Computed values

| Compound | Space group | Case | Functional | Remark | Result |
|---|---|---|---|---|---|
| monoclinic CoFeMn2 | C2/m | superlattice with 2/2 periodicity | vdW-DF2 | doubtful: it includes the strain energy of another functional's geometry | ΔH_f 0.13 eV per atom |
| hexagonal Ag3ScZn2 | P63/mmc | (10-10)-oriented surface, 7.7 Å thick | hybrid DFT (HSE06) | - | work function Φ 4.12 eV |
| NaBaScSi2O7 | P21/m | - | DFT (r2SCAN) | - | linear pressure coefficient of E_g 51.8 meV/GPa; calculated ∂E_g/∂(ln V) -4.91 eV; calculated V(∂E_g^dir/∂V) -4.91 eV; K 94.8 GPa |
| tetragonal F2O5Ra3Sc2 | I4/mmm | - | DFT (r2SCAN) | - | calculated min. direct gap (incl. SOC) 4.16 eV |
| tetragonal GeNbSc | I4/mmm | neutral germanium antisite on the scandium site (Ge_Sc), relative to the pure elements, supercell of 30 atoms | DFT-PBEsol | - | E_f 2.47 eV |
| cubic Co3Ga7 | Im-3m | - | DFT (r2SCAN) | - | mean Bader effective charge Q_B of Co -0.54 e; mean Bader effective charge Q_B of Ga 0.23 e |
| tetragonal Ba2Ge3Pt4Sn | P-4m2 | - | DFT (r2SCAN) | - | unscreened free-electron (Drude) plasma energy 4.36 eV; lowest bare plasma energy over all polarisations 2.95 eV; lowest bulk plasmon energy 12.49 eV; plasmonic quality factor −ε_1/ε_2 at 633 nm 0.46; total solar absorptance of an opaque surface 39 %; visible light transmittance of a 10 nm film 32 % |
| orthorhombic Cu2Rb2SSe | Amm2 | - | r2SCAN+rVV10 | - | electron effective mass m_e* along the a direction 0.17 m_e; conduction-band effective mass along c 1.1 m_e; b-axis electron effective mass 1.2 m_e |
| monoclinic CFN2Y | P21/m | - | DFT (r2SCAN) | - | ε_∞ 3.81; ionic contribution to the dielectric constant 6.77; optical index n 1.95; optical birefringence 0.543; reflectivity below the band gap 0.104; electronic dipole polarizability 7.02 Å³ per formula unit |
| monoclinic Bi2La4Sb2YZr3 | C2 | - | r2SCAN+D3(BJ)-ATM | - | electronic DOS in a window of about ±0.4 eV centered on the Fermi energy 1.209 states/eV per atom |
| tetragonal Ca2CuF2O2 | I4/mmm | - | r2SCAN+U | - | zz component of the F electric-field-gradient tensor in its principal axis system 0.39 ×10²¹ V/m²; EFG asymmetry parameter η at the F site 0.00 |
| orthorhombic Ba6In5Mg | Cmmm | - | DFT (r2SCAN) | - | cell volume per atom 39.5 Å^3/atom |
| triclinic Cu2N3RhSr | P-1 | - | DFT (r2SCAN) | - | calculated band gap 0.00 eV |
| monoclinic Au2HfTe3 | C2/m | conduction electrons | r2SCAN + SOC | The undoped crystal's own electrons and holes change the coefficient by 10 μV/K or more up to 10¹⁹ per cm³ at 600 K and up to 10²⁰ at 900 K, and the second set's often at heavier doping and lower temperature too. Those values hang on the gap, and on giving electrons and holes the same relaxation time. r2SCAN usually makes a gap too narrow. HSE06 gives these bands a gap of 0.71 eV | S at carrier concentration 1e+18 cm⁻³ and T = 300 K -573 μV/K; S at carrier concentration 1e+19 cm⁻³ and T = 300 K -377 μV/K; S at carrier concentration 1e+20 cm⁻³ and T = 300 K -195 μV/K; S at carrier concentration 1e+21 cm⁻³ and T = 300 K -55 μV/K |
| monoclinic Cl8Fe3 | C2/m | - | r2SCAN+U+rVV10 | - | cell volume per atom 25.2 Å^3/atom |
| Mo0.95Zr0.05Se2 | R3m | random alloy | r2SCAN+rVV10 | - | cell volume per atom 20.7 Å^3/atom |
| hexagonal CdGeYb | P-62m | - | DFT (r2SCAN) | - | R(450 nm) 55 %; R(550 nm) 56 %; R(633 nm) 57 %; R(650 nm) 56 % |
| triclinic BrI3LiMnNa | P1 | - | DFT (r2SCAN) | doubtful | CBM effective mass 7.73 m_e |
| tetragonal Ga2MgSr3 | P4/mmm | - | DFT (r2SCAN) | - | bulk modulus B_0 28 GPa |
| monoclinic LuNbO4 (lutetium niobate) | C2/m | - | DFT (r2SCAN) | - | hole mass along the b-axis 3.2 m_e; hole mass 23° off [101] 9.1 m_e; hole mass 12° off [10−1] 28 m_e |
| monoclinic Cu2NpRa2S5 | C2/m | - | r2SCAN shifted to the HSE06 gap | - | calculated onset–gap separation (E_onset − E_gap) 0.35 eV; energy at which direct absorption first reaches 10 per micrometre 2.06 eV; α_direct at λ = 589 nm 10 per μm; ideal PCE at 0.5 μm absorber thickness (direct transitions only) 19.4 % |
| monoclinic O8SnV3 | P2 | biaxially strained by +2.25% in the (100) plane | PBEsol+SOC | - | electronic DOS in a window of about ±0.4 eV centered on the Fermi energy 0.457 states/eV per atom; largest atomic spin magnetic moment 1.165 μB; maximum magnitude of the site-projected orbital moment 0.024 μB |
| YSc3O6 | P21/m | Co on Sc's site, site 2e at 0.17 0.25 0.59 | r2SCAN with HSE06 band edges | - | no. of unpaired electrons for defect charge +2 2; no. of unpaired electrons for defect charge +1 1; no. of unpaired electrons for defect charge 0 0.00; no. of unpaired electrons for defect charge -1 3; no. of unpaired electrons for defect charge -2 2 |
| cubic C3Sc4 | I-43d | - | DFT (r2SCAN) | - | fixed-lattice dE_CBM/dT at room temperature -0.14 meV/K; zero-point shift ΔE_CBM excluding lattice expansion -56 meV; fixed-lattice ΔE_CBM(300 K) -78 meV |